First-principles data

Compound; Symmetry; Functional; Result; experiment
calciborite (calcium metaborate); Pccn, orthorhombic; r2SCAN; E_f -2.93 eV/atom; CaB2O4 (Pbcn): formation enthalpy -2027.1 kJ/mol (298 K)
Ba2IrGa7; P-4m2, tetragonal; r2SCAN; "CIELAB lightness 82; a* coordinate in CIELAB color space -1; colour coordinate b* 8; colour coordinate C* (CIELAB) 8"; -
Ti4NiBi2; I4/mcm; r2SCAN; atomic volume 19.4 Å3/atom; -
C9H12ClN; P-1, triclinic; r2SCAN+rVV10; "first-order pressure coefficient of the electronic gap 17.2 meV/GPa; calculated volumetric deformation potential of the energy gap -0.21 eV; calculated rate of change of the minimum vertical gap with the natural logarithm of volume -0.41 eV; bulk modulus (K) 12.2 GPa"; -